ScInGa2O6 (Cm) / MACE-MPA-0 (machine-learned potential) / unit cell volume (Z = 2) 250.4 Å³
T2-MgAl2C2 / r²SCAN / cell volume V (5 atoms) 56.75 Å³